Computed values

At the Boltzmann equation in r2SCAN, with Si's mass set to 72.6 level, Ga<sub>2</sub>SiO<sub>5</sub> [P-1] (temperature: 300, grain: 20, mass of: Si, mass: 72.6) shows a directionally averaged κ<sub>L</sub> at 300 K from the r2SCAN phonon BTE with one element's mass altered of 8.39 W/mK, a r2SCAN Boltzmann-transport lattice thermal conductivity κ<sub>l</sub> along the best-conducting direction at 300 K after mass substitution on one element of 9.73 W/mK, a lattice thermal conductivity along the least conductive direction at 300 K (BTE, r2SCAN, one element's atomic mass modified) of 7.10 W/mK, a κ<sub>lat</sub> anisotropy ratio (max/min) at 300 K from the r2SCAN phonon BTE with mass substitution on a single element of 1.37, a r2SCAN BTE isotope-pure κ<sub>ph</sub> at T = 300 K, averaged over directions, with one element assigned a different mass of 8.43 W/mK and an average phonon linewidth-to-frequency ratio at 300 K from the r2SCAN Boltzmann transport equation with the mass of one element modified of 1.71 %.